Computed values

r2SCAN run on La3Ru2Ag [P4/mmm, tetragonal] finished: occupation n_5d per La atom = 2.2, normalized first moment of the occupied La 5d projected density of states about E_F = -2.07 eV, occupation n_4f per La atom = 0.2, normalized first moment of the occupied La 4f projected density of states about E_F = -1.51 eV, occupation n_4d per Ru atom = 7.4, normalized first moment of the occupied Ru 4d projected density of states about E_F = -1.70 eV
r2SCAN run on ScGa(BO3)2 [R-3] finished: occupation n_2p per B atom = 1.0, occupied B 2p band center relative to the valence band maximum = -4.40 eV, occupation n_2p per O atom = 4.9, occupied O 2p band center relative to the valence band maximum = -2.72 eV
r2SCAN+rVV10 run on RbAg2Br3 [Cmcm] finished: occupation n_4p per Rb atom = 6.0, occupied Rb 4p band center relative to the valence band maximum = -9.92 eV, occupation n_4d per Ag atom = 9.9, occupied Ag 4d band center relative to the valence band maximum = -2.50 eV, occupation n_4p per Br atom = 5.6, occupied Br 4p band center relative to the valence band maximum = -2.03 eV
r2SCAN run on La4NiSi3 [Pmm2] finished: occupation n_3p per Si atom = 2.8, normalized first moment of the occupied Si 3p projected density of states about E_F = -2.57 eV
r2SCAN run on YRh2In [Fm-3m, cubic] finished: occupation n_5p per In atom = 2.1, normalized first moment of the occupied In 5p projected density of states about E_F = -3.32 eV
r2SCAN run on LaPdPt4 [F-43m, cubic] finished: occupation n_5d per Pt atom = 8.9, normalized first moment of the occupied Pt 5d projected density of states about E_F = -3.21 eV
r2SCAN run on Sc4Sb2O [I4/mmm, tetragonal] finished: occupation n_3d per Sc atom = 1.9, normalized first moment of the occupied Sc 3d projected density of states about E_F = -2.31 eV, occupation n_5s per Sb atom = 1.5, normalized first moment of the occupied Sb 5s projected density of states about E_F = -10.39 eV, occupation n_5p per Sb atom = 4.0, normalized first moment of the occupied Sb 5p projected density of states about E_F = -3.57 eV
r2SCAN run on MgHfZn6 [Amm2, orthorhombic] finished: occupation n_5d per Hf atom = 4.2, normalized first moment of the occupied Hf 5d projected density of states about E_F = -2.08 eV, occupation n_3d per Zn atom = 10, normalized first moment of the occupied Zn 3d projected density of states about E_F = -7.66 eV
r2SCAN run on Sc5HfAs6 [C2/m] finished: occupation n_3d per Sc atom = 1.8, occupation n_5d per Hf atom = 2.9, occupation n_4s per As atom = 1.6, normalized first moment of the occupied As 4s projected density of states about E_F = -11.28 eV, occupation n_4p per As atom = 4.0, normalized first moment of the occupied As 4p projected density of states about E_F = -3.23 eV
r2SCAN+rVV10 run on C15H16N2O5 [P21] finished: occupation n_2p per N atom = 2.9, occupied N 2p band center relative to the valence band maximum = -7.94 eV
r2SCAN run on Rh4CuGa5 [P4/mmm, tetragonal] finished: occupation n_4d per Rh atom = 8.4, normalized first moment of the occupied Rh 4d projected density of states about E_F = -3.17 eV, occupation n_3d per Cu atom = 9.7, normalized first moment of the occupied Cu 3d projected density of states about E_F = -3.90 eV, occupation n_4s per Ga atom = 1.0, normalized first moment of the occupied Ga 4s projected density of states about E_F = -8.10 eV
r2SCAN+rVV10 run on SnBrCl [Pnma] finished: occupation n_5s per Sn atom = 1.9, occupied Sn 5s band center relative to the valence band maximum = -4.60 eV, occupation n_5p per Sn atom = 1.4, occupation n_4p per Br atom = 5.3, occupied Br 4p band center relative to the valence band maximum = -1.88 eV, occupation n_3p per Cl atom = 5.4